{"formula": "YAuGa", "sg": "Imm2", "xc": "r²SCAN", "elastic stiffness constant C44 [GPa]": 51.8, "elastic stiffness constant C55 [GPa]": 63.6, "elastic stiffness constant C66 [GPa]": 46.1}
{"formula": "PdNa2Se2", "sg": "Cmc21", "xc": "HSE06 + SOC", "Seebeck coefficient α at 900 K without doping [μV/K]": -401}
{"formula": "BaNH", "sg": "Cmcm", "xc": "r²SCAN", "conduction-band effective mass [mₑ]": 0.40}
{"formula": "CoF2(110) (P42/mnm) with a TiS3(10-1) (P21/m) overlayer", "xc": "r²SCAN+rVV10", "work of separation [J m⁻²]": 0.375, "d_min (film–substrate) [angstrom]": 2.49, "interface dipole [eV]": 0.0640}
{"formula": "hexagonal CoSe", "xc": "r²SCAN", "magnetic moment per atom [Bohr magnetons per atom]": 0.70}
{"formula": "Li2In2Te3Se", "sg": "C2", "xc": "r²SCAN+rVV10", "atomic volume [Å³/atom]": 30.8}
{"formula": "C14H18O12S2Zn", "sg": "P-1", "xc": "r²SCAN+rVV10", "minimum H–O interatomic distance [angstrom]": 0.97, "minimum H–C interatomic distance [angstrom]": 1.08, "minimum C–O interatomic distance [angstrom]": 1.23, "first-neighbor distance r(C–C) [angstrom]": 1.38, "minimum O–S interatomic distance [angstrom]": 1.52, "minimum Zn–O interatomic distance [angstrom]": 2.05}
{"formula": "Na2Ti3O7", "sg": "P21/m", "xc": "r²SCAN", "energy above hull (E_hull) [meV atom⁻¹]": 8, "cohesive energy of the solid [eV/atom]": 6.03, "ρ_calc [g/cc]": 3.46, "expt.": "density = 3.425 g/cm³ (298 K)"}
{"formula": "Au5PdZr6", "sg": "C2/m", "xc": "r²SCAN", "computed band gap with SOC [eV]": 0.00}
{"formula": "HfS2/ZnPS3 van der Waals heterostructure", "xc": "r²SCAN+rVV10", "binding energy between the layers [meV Å⁻²]": 13.9, "interlayer distance [angstrom]": 3.39, "interface dipole [eV]": 0.0560}
{"formula": "Ga5CuHf", "sg": "P4/mmm", "xc": "GGA-PBEsol", "electronic DOS in a window of about ±0.2 eV centered on the Fermi energy [states/eV per atom]": 0.338}
{"formula": "K2Mg3GeAs4", "sg": "C222", "xc": "r²SCAN+rVV10", "energy separation ΔE to the next valence band [eV]": 0.16}
{"formula": "MgO", "case": "Ga–N defect pair (Ga_{Mg}–N_{O})", "xc": "r²SCAN", "remark": "Ga_Mg–N_O(+4) may not be converged", "metastable (4+/3+) transition level above the valence band [eV]": -0.58}
{"formula": "Fe2Cr2Y", "sg": "I4/mmm", "xc": "r²SCAN", "first-neighbor distance r(Fe–Fe) [angstrom]": 2.31, "minimum Cr–Fe interatomic distance [angstrom]": 2.40, "minimum Y–Fe interatomic distance [angstrom]": 3.12}
{"formula": "CrVHfN3", "sg": "P3m1", "xc": "SOGGA11", "computed band gap Eg [eV]": 0.00}
{"formula": "Cr2DyNdO8", "sg": "F222", "xc": "r²SCAN+U", "conduction-band density-of-states effective mass [mₑ]": 5.5, "effective density of states at the conduction band edge at 300 K [cm^-3]": 3.3e+20, "ΔE to next CB (same spin) [eV]": 0.16, "exchange splitting between the conduction band minima of the two spin channels [eV]": 0.65, "hole effective mass [mₑ]": 7.4, "effective hole mass for density of states calculations [mₑ]": 8.8}